Task: estimate the r²SCAN result for LiTi9Ta4NS25 (space group P3).
Answer: volume of the conventional unit cell 805.2 Å³ and number of formula units Z 1

Q: What does r²SCAN give for Ag3AsS4 (space group Pmn21)?
A: The volume of the conventional unit cell is 361.3 Å³ and the number of formula units Z is 2.

Task: estimate the rev-vdW-DF2 result for Cu2VSeO3 (space group Cm).
Answer: volume of the conventional unit cell 211.9 Å³ and number of atoms in the cell 14

Q: What does GGA-PBEsol give for HfSn2ZrS8 (space group C2/m)?
A: The volume of the conventional unit cell is 550.5 Å³ and the number of atoms in the cell is 24.

Q: What does r²SCAN give for LiTi6C5O2 (space group R-3m)?
A: The volume of the conventional unit cell (hexagonal axes) is 828.2 Å³, the number of atoms in the cell is 84 and the volume per atom is 9.860 Å³.

Task: estimate the HSE result for Mg2LaBiO6 (space group R-3).
Answer: volume of the conventional unit cell (hexagonal axes, Z = 3) 408.3 Å³

Task: estimate the r²SCAN result for Li6BeO4 (space group C2/c).
Answer: volume of the conventional unit cell 345.4 Å³ and number of atoms in the cell 44

Task: estimate the r²SCAN result for ZnSi2O5 (space group Cccm).
Answer: volume of the conventional unit cell (32 atoms) 463.7 Å³

Task: estimate the r²SCAN result for La2YCuO5 (space group P21/m).
Answer: volume of the conventional unit cell 619.2 Å³, number of atoms in the cell 36 and volume per atom 17.20 Å³

Q: What does r²SCAN give for Ta4Os (space group R-3m)?
A: The volume of the conventional unit cell (hexagonal axes) is 254.7 Å³ and the number of formula units Z is 3.

Q: What does r²SCAN give for SnGe (space group F-43m)?
A: The volume of the conventional unit cell (8 atoms) is 230.2 Å³.

Task: estimate the r²SCAN result for NbRuIn2Sn3 (space group Cmce).
Answer: volume of the conventional unit cell 1246 Å³ and number of atoms in the cell 56

Task: estimate the r2SCAN+rVV10 result for C10H8Cl2F4Hg2O2 (space group P-1).
Answer: volume of the conventional unit cell 683.2 Å³ and number of atoms in the cell 56

Q: What does vdW-DF-cx give for Rb2Na12Sr3Te10 (space group R-3m)?
A: The volume of the conventional unit cell (hexagonal axes) is 2838 Å³ and the number of atoms in the cell is 81.

Q: What does r²SCAN give for NiCu2 (space group Pnma)?
A: The volume of the conventional unit cell is 132.4 Å³ and the number of formula units Z is 4.

Task: estimate the r2SCAN+U result for SrFeO2Cl (space group Cmcm).
Answer: volume of the conventional unit cell 315.6 Å³, number of formula units Z 4 and volume per atom 15.78 Å³